Compound  Symmetry  System  Method  Remark  Result
Cu$_{2}$Ga$_{2}$TeS$_{3}$  C2, no. 5  -  DFT (r2SCAN)  signs depend on the cell's orientation  second-harmonic coefficient (d23) -38.1 pm/V; second-harmonic coefficient (d22) -31.9 pm/V; second-harmonic coefficient (d14) -28.6 pm/V; second-harmonic coefficient (d16) 2.22 pm/V
ZrTi$_{2}$Rh$_{4}$As$_{4}$  Pm, no. 6  -  DFT (r2SCAN)  -  states at the Fermi level 0.70 per eV per atom
In$_{2}$IrO$_{6}$  P4$_{2}$/mnm, no. 136  -  DFT (r2SCAN)  -  nearest neighbours (Ir–O) 1.87 Å; nearest neighbours (In–O) 2.10 Å
ZrTiTe$_{3}$  P2$_{1}$/m, no. 11  -  r2SCAN+rVV10  metallic, and in good metals electrons carry most of the heat  bulk over shear modulus 1.55; longitudinal sound speed 3.76 km/s; transverse sound speed 2.22 km/s; mean sound speed 2.46 km/s; Debye temperature 244 K; minimum lattice thermal conductivity 0.51 W/(m K)
Y3Rh7Cu2  R-3m  -  DFT (r2SCAN)  -  reflectance (450 nm) 60 %; reflectance (550 nm) 65 %; reflectance (633 nm) 65 %; reflectance (650 nm) 66 %
gamma-SnF$_{2}$  P4$_{1}$2$_{1}$2, no. 92  positive charge carriers (holes)  HSE06 + spin-orbit coupling  -  Seebeck coefficient at 900 K (doping 1e+18 per cm³) 675 μV/K; Seebeck coefficient at 900 K (doping 1e+19 per cm³) 477 μV/K; Seebeck coefficient at 900 K (doping 1e+20 per cm³) 282 μV/K; Seebeck coefficient at 900 K (doping 1e+21 per cm³) 115 μV/K
YNi$_{2}$B  P6$_{2}$22, no. 180  -  DFT (r2SCAN)  -  mean Bader charge (Y) 1.69 e; mean Bader charge (Ni) -0.54 e; mean Bader charge (B) -0.60 e
Ni$_{3}$Pt$_{2}$  R$\bar{3}$m, no. 166  -  r2SCAN + spin-orbit coupling  -  spin magnetisation 0.54 T
half-Heusler ThPtSn  -  (110) face, terminated by ThPtSn over ThPtSn, from the bulk band edges  DFT (r2SCAN)  -  surface ionization energy 3.94 eV
La$_{3}$YO$_{6}$  R$\bar{3}$, no. 148  point defect V$_{O}$, 18f site at (0.03, 0.21, 0.41), most favorable growth conditions for the defect  r2SCAN with HSE06 band edges  further charges may be stable  formation energy with Fermi level in mid gap -1.18 eV
Ti$_{4}$InPN$_{2}$  P$\bar{6}$m2, no. 187  -  DFT (r2SCAN)  -  absorption of a small sphere in water (400 to 700 nm) 14 μm²/μm³; absorption of a small sphere in water (700 to 1350 nm) 5.1 μm²/μm³
Sr$_{2}$Mg$_{4}$AlSn$_{3}$  P$\bar{4}$m2, no. 115  -  DFT (r2SCAN)  -  interband ε2 (0.5 eV) 11; interband ε2 (0.75 eV) 8.5; interband ε2 (1 eV) 6.7; interband ε2 (1.25 eV) 14; interband ε2 (1.5 eV) 13; interband ε2 (2 eV) 15
Nb2CoSi2  Immm  -  DFT (r2SCAN)  -  interband ε2 (0.5 eV) 46; interband ε2 (0.75 eV) 36; interband ε2 (1 eV) 28; interband ε2 (1.25 eV) 24; interband ε2 (1.5 eV) 25; interband ε2 (2 eV) 22
SbSe$_{2}$  C2/m, no. 12  -  r2SCAN+D4  -  net moment 0.00 μB per atom
P42/mnm MgF2(100) on R3c LiNbO3(11-20)  -  -  r2SCAN+rVV10 with HSE06 band edges  -  valence offset (film less substrate) -2.00 eV; conduction offset (film less substrate) 2.59 eV
BaPbSe$_{2}$  Pmm2, no. 25  -  hybrid DFT (HSE06)  -  theoretical band gap 1.60 eV
glassy La$_{18.18}$Hf$_{18.18}$O$_{63.64}$ (at.%)  -  point defect C$_{O}$, arithmetic mean over sites  DFT (r2SCAN)  the same calculation in HSE06 failed its lab check; a learned potential made the glass  transition level above valence band (+2/+1) 2.12 eV; transition level above valence band (+1/0) 2.60 eV; transition level above valence band (0/-1) 2.69 eV; transition level above valence band (-1/-2) 2.64 eV; transition level above valence band (+1/-1) 2.64 eV; transition level above valence band (0/-2) 2.66 eV
SrFe$_{2}$AsP  I4mm, no. 107  -  DFT (r2SCAN)  -  elastic constant (C11) 137 GPa; elastic constant (C12) 30.2 GPa; elastic constant (C13) 40.0 GPa; elastic constant (C33) 85.5 GPa; elastic constant (C44) 31.8 GPa; elastic constant (C66) 52.1 GPa
Rb$_{4}$Cd$_{3}$SnBr$_{12}$  Im$\bar{3}$m, no. 229  -  r2SCAN+rVV10  -  energy above hull 51 meV/atom; cohesive energy 2.81 eV/atom; density 4.31 g/cm³; formation energy with spin-orbit coupling -1.376 eV/atom
Cs$_{4}$(HSeO$_{4}$)(HSO$_{4}$)$_{3}$  P1, no. 1  -  DFT (r2SCAN)  -  distance to the next valence band 0.01 eV
CaZr$_{2}$TeO$_{8}$  Cmmm, no. 65  point defect Zr$_{Ca}$  r2SCAN with HSE06 band edges  further charges may be stable  transition level above valence band (+2/0) 2.44 eV; transition level below conduction band (+2/0) 1.50 eV
InTe  R3m, no. 160  point defect As$_{Te}$, 3a position with (x, y, z) = (0, 0, 0.49)  r2SCAN+rVV10 with HSE06 band edges  -  transition level above valence band (0/-1) 0.03 eV; transition level below conduction band (0/-1) 0.99 eV
Zn(BF$_{4}$)F  C2/c, no. 15  -  DFT (r2SCAN)  -  nearest neighbours (B–F) 1.40 Å; nearest neighbours (Zn–F) 1.88 Å
SrMgInGe$_{2}$  I$\bar{4}$m2, no. 119  -  DFT (r2SCAN)  -  unscreened plasma energy of free electrons 4.53 eV; least unscreened plasma energy over polarisations 3.03 eV; lowest plasmon 12.74 eV; sunlight absorbed by an opaque piece 48 %; daylight through a 10 nm film 24 %; width of hyperbolic range 0.00 eV